Computed values

compound; space group; case; functional; remark; result
Au₂Bi alloyed with Ga at 2 of 8 Bi positions; -; -; r2SCAN meta-GGA; it fails the test of stability; "volume change on forming from the elements -2.94 %; heat of formation 0.0306 eV/atom; energy above competing phases 0.0670 eV/atom"
Sc2Rh2In; Immm; -; r2SCAN meta-GGA; -; "energy above hull 113 meV/atom; cohesive energy 5.09 eV/atom; states at Fermi level 0.64 per eV per atom; unenhanced Sommerfeld coefficient 7.50 mJ/(mol K²); density 7.32 g/cm³"
tetragonal Hf₂VZn (1 1 0) surface; P4/mmm; 11.6 Å thick layer; PBEsol+DMFT; -; electronic heat capacity coefficient γ 16.620 mJ/(mol K²)
NaUZrSe4; Imma; -; r2SCAN+rVV10; -; "energy above hull 66 meV/atom; cohesive energy 4.94 eV/atom; states at Fermi level 0.25 per eV per atom; unenhanced Sommerfeld coefficient 4.13 mJ/(mol K²); density 5.56 g/cm³; formation energy with spin-orbit coupling -1.509 eV/atom"